Computed values

[DFT-PBE] TiNbRu₂ (R3̄m, rhombohedral): cell volume V (hexagonal axes, 24 atoms) = 367.7 Å³, volume per atom = 15.32 Å³